rocksalt sodium bromide in Fm-3m, no. 225 by SCAN → unit-cell volume 208.2 Å³, number of atoms in the cell 8
Mg₃BeN₂O in P4/mmm, no. 123 by rSCAN → volume of the conventional unit cell (Z = 1) 70.74 Å³
CaCu₃O₄ in Pm-3n, no. 223 by SevenNet-l3i5 (machine-learned potential) → cell volume 175.0 Å³, number of atoms in the cell 16
SnBrI in P3m1, no. 156 by rev-vdW-DF2 → cell volume 111.7 Å³, number of atoms in the cell 3
NaCa₂AsO in P4/mmm, no. 123 by SOGGA → cell volume V (Z = 1) 95.27 Å³, volume per atom 19.05 Å³
LaPdHgGa₂ in I-4m2, no. 119 by LDA → unit cell volume (Z = 2) 198.8 Å³
La2W4Si3GeC2 in I4mm by PBEsol → unit cell volume 388.3 Å³, number of atoms in the cell 24
MgAl₂Se₄ in R-3m, no. 166 by r²SCAN+rVV10 → unit cell volume (hexagonal axes, Z = 3) 502.9 Å³